Crystal, Space group, System, Theory, Remark, Result, observed
Co₃SiSn, Amm2, -, DFT-r2SCAN, -, crystal density 7.31 g cm⁻³; energy relative to competing phases 160 meV per atom; cohesive energy (E_coh) 4.45 eV/atom; density of states at the Fermi level 0.46 per eV per atom, -
CI3F3Si, C2/m, at 4.5 GPa, HSE06+BSE, -, binding energy E_b of the lowest-energy direct exciton 0.874 eV; refractive index n at 589 nm with electron-hole interaction 2.086, -
FeO₄Ru, P2₁/c, -, r2SCAN+U, -, largest local spin moment inside an integration sphere 3.92 μ_B; average spin splitting within 1 eV below the valence band maximum 0.075 eV; avg. spin splitting (CBM to CBM + 1 eV) 0.082 eV; energy by which the best altermagnetic configuration is favored over the best non-altermagnetic one 6.6 meV per magnetic atom, -
NiO₆Pt₂Zn, Cmmm, -, r2SCAN+U, -, electron effective mass for density of states calculations 7.5 m₀; N_c at room temperature 5.1e+20 per cm³; splitting between the lowest and second-lowest conduction bands 0.04 eV; m_h 1.2 m₀; effective hole mass for density of states calculations 1.2 m₀; effective DOS N_v (T = 300 K) 3.2e+19 per cm³, -
CdCuO₆Se₂, P2₁/c, r2SCAN-optimized structure, PBE0, -, calculated direct band gap 4.80 eV, -
AgBi3O2(PO4)2, P1, -, DFT-HSE06, -, calculated band gap 3.7 eV, -
Br₃KTc, C2/m, -, r2SCAN+rVV10, -, abs(C_Q) for Tc 112 MHz; position of the highest-frequency peak in the technetium NQR spectrum 18.7 MHz, -
CaCo₆O₄₂Si₁₂Sr₁₁, P1, -, r2SCAN+U, -, G 42 GPa; Young's modulus of elasticity 110 GPa, -
uranium diantimonide, Pnma, -, DFT-HSE06, doubtful: it includes the strain energy of another functional's geometry, formation energy -0.7 eV/atom, USb2 (P4/nmm): formation enthalpy = -41.5 kcal/mol (298.15 K)
Nb₂O₉Sr₄, P6₃/m, Hᵢ defect, r2SCAN with HSE06 band edges, -, (+/-) transition level above the valence band 3.67 eV; (+/-) transition level below the conduction band 1.75 eV, -
Ca₆GeO₂Sn, Pmma, "superlattice, 2/2 stacking", SOGGA, -, formation energy -1.6 eV/atom, -
RaEuTa2O7, Immm, -, DFT-r2SCAN, -, Ra-site V_zz -38.2 ×10²¹ V/m²; quadrupole asymmetry parameter for radium 0.23; Ta-site V_zz -14.8 ×10²¹ V/m²; quadrupole asymmetry parameter for tantalum 0.50; abs(C_Q) for Ta 1132 MHz; position of the highest-frequency peak in the tantalum NQR spectrum 236 MHz, -
PdAuBi2, P-3m1, "(10-11) surface, ending in Bi over Au and, on the other side, ending in Pd over Bi", DFT-r2SCAN, -, mean E_surf 0.69 J/m2; average isotropic surface stress (positive = tensile) 0.5 N/m, -
tungsten digermanide, I4/mmm, calculated at 300 K, DFT-r2SCAN, -, size of cubic forces relative to harmonic forces in per cent for classical thermal motion 13; percentage contribution of four-phonon processes to the scattering of heat-carrying phonons 10; 100 × κ_C/(κ_P + κ_C) 1, -
Cd₂InO₈Sc₃, R3̄m, -, CAM-B3LYP, doubtful: it includes the strain energy of another functional's geometry, mixing energy relative to CdIn₂O₄ and CdSc₂O₄ in the Fd3̄m structure 14.59 meV per atom, -
In₂S₈Zn₅, I4̄m2, -, DFT-r2SCAN, -, formation energy -0.9 eV/atom, -
KRbLaYTe4, P2/m, -, MACE-MPA-0 (machine-learned potential), -, volume 39 Å3/atom, -
Mg₂OS₃Sn, Cm, applied [001]–[010] shear of +5.4%, MS1, -, calculated band gap 0.9 eV, -
ZrVMn4, R3m, -, DFT-r2SCAN, -, average interband ε₂ between 800 and 2500 nm 32, -
Ir(001)/Mg-terminated KMgF₃(001) stack, -, -, r2SCAN+rVV10, this method failed a lab check: a work of adhesion's change between two substrates, ideal work of separation (W_sep) 0.60 J/m2; work of adhesion (capped at twice the metal surface energy) 0.60 J/m2; equilibrium contact angle 146 deg, -
Co₄CuNiSe₈, F4̄3m, -, DFT-r2SCAN, -, average atomic basin volume of copper from Bader analysis 14.4 Å3; average atomic basin volume of nickel from Bader analysis 14.2 Å3; average atomic basin volume of cobalt from Bader analysis 10.2 Å3; average atomic basin volume of selenium from Bader analysis 21.6 Å3, -
sinoite (disilicon dinitride oxide), -, Na_Si defect, DD-RSH-CAM, further charges may be stable, "zero-phonon line energy E_ZPL for capture of an electron by the defect with charge -2 3.92 eV; relaxation energy E_rel (electron capture, initial charge -2) 1.73 eV; average vibrational quantum for electron capture by a centre of charge -2 79 meV; classical electron capture barrier ΔE_b (initial charge -2) 0.69 eV; free-to-bound emission peak (radiative electron capture, initial q = -2) 2.19 eV; emission FWHM at room temperature for electron capture in charge state -2 0.91 eV", -
CNTa₂Ti₂, Imm2, -, DFT-PBEsol, -, lowest q = 0 optical phonon frequency ν_opt (minus sign if imaginary) 139.6 cm⁻¹; e-ph coupling constant 0.460; electron MFP at room temperature 3.690 nm, -
Sr2Mn3Sb2O2, I4/mmm, -, DFT-r2SCAN, -, K_0 60 GPa, -
AsNiP, P2₁/c, -, DFT-r2SCAN, -, CIELAB lightness L* 80; a* (CIELAB colour) 0.00; b* -1; colour coordinate C* (CIELAB) 1, -
tetragonal zirconium(IV) oxide, -, Ruᵢ defect, r2SCAN with HSE06 band edges, further charges may be stable, "zero-phonon line energy E_ZPL for capture of an electron by the defect with charge +3 3.44 eV; relaxation energy E_rel (electron capture, initial charge +3) 0.91 eV; average vibrational quantum for electron capture by a centre of charge +3 67 meV; lower limit on the Huang–Rhys factor for electron capture by a center of charge +3 13.6; classical electron capture barrier ΔE_b (initial charge +3) 1.76 eV; free-to-bound emission peak (radiative electron capture, initial q = +3) 2.53 eV", -
Hf₃N₂O₃, Cmcm, "Cl_O defect, crystallographic site 8f, atomic coordinates (0, 0.04, 0.12)", r2SCAN with HSE06 band edges, -, unpaired electron count at charge +1 0.00; unpaired electron count at charge 0 1; unpaired electron count at charge -1 0.00, -
CaGa₄Sr₂, Immm, -, DFT-r2SCAN, -, 450 nm reflectance 41 %; 550 nm reflectance 48 %; 633 nm reflectance 53 %; 650 nm reflectance 53 %, -
CHf₂Te, R3m, -, DFT-HSE06, -, formation energy -1.0 eV/atom, -
stannite CuGaSe₄Zn₂, I4̄2m, "V_Ga defect, in the growth environment that most promotes this defect", r2SCAN with HSE06 band edges, further charges may be stable, defect formation energy of the +3 charge state for E_F at the valence band edge 2.55 eV; defect formation energy of the +2 charge state for E_F at the valence band edge 2.31 eV; defect formation energy of the +1 charge state for E_F at the valence band edge 2.57 eV; defect formation energy of the -1 charge state for E_F at the valence band edge 3.04 eV; defect formation energy of the -3 charge state for E_F at the valence band edge 4.87 eV, -
AgCu₂Ti, I4̄m2, -, DFT-r2SCAN, -, volume 14 Å3/atom, -
RbYI4, C2/c, -, r2SCAN+rVV10, -, average atomic basin volume of rubidium from Bader analysis 29.7 Å3; average atomic basin volume of yttrium from Bader analysis 15.9 Å3; average atomic basin volume of iodine from Bader analysis 53.8 Å3, -